At the r2SCAN meta-GGA level, tetragonal LuRhIn₅ (P4/mmm) shows a volume of the conventional unit cell of 156.9 Å³ and a number of formula units Z of 1. According to r2SCAN meta-GGA, hexagonal NbRhZn (P6₃/mmc) has a unit-cell volume of 89.16 Å³ and a number of formula units Z of 2. At the r2SCAN+rVV10 level, triclinic C₁₁H₈IN₃O₂ (P1̄) shows a unit cell volume of 563.0 Å³, a number of formula units Z of 2 and a volume per atom of 11.26 Å³. According to r2SCAN meta-GGA, tetragonal SrCa₄Ag₅ (P4/mmm) has a unit-cell volume of 258.6 Å³, a number of formula units Z of 1 and a volume per atom of 25.86 Å³. According to PET-MAD-S 1.6 (machine-learned potential), cubic Au₄NF (P4̄3m) has a unit-cell volume (6 atoms) of 112.0 Å³. At the r2SCAN+rVV10 level, monoclinic NaSnSi₃P₄ (C2/m) shows a cell volume of 805.0 Å³ and a number of atoms in the cell of 36. At the DFT (PBEsol) level, hexagonal Al₃PAs₂ (P6₃mc) shows a cell volume of 264.8 Å³ and a number of formula units Z of 2. At the r2SCAN meta-GGA level, tetragonal CaYCo₄Ge₄ (P4/mmm) shows a unit cell volume of 159.0 Å³ and a number of formula units Z of 1. According to DFT (PBEsol), orthorhombic MnSn₂ (Pnnm) (remark: not the ground state) has a unit cell volume (6 atoms) of 128.7 Å³ and a volume per atom of 21.46 Å³. At the PET-OMat-S (machine-learned potential) level, trigonal CdZnSeTe (P3m1) shows a unit cell volume of 237.9 Å³ and a number of formula units Z of 2. According to optPBE-vdW, rhombohedral N (R3̄c) (remark: doubtful: the pseudopotential, basis or grid may have caused an error) has a volume of the conventional unit cell (hexagonal axes, 48 atoms) of 967.5 Å³ and a volume per atom of 20.16 Å³. According to MS-PBEl, Hf3Ni2Cu (P4/mmm) has a volume of the unit cell (6 atoms) of 95.32 Å³.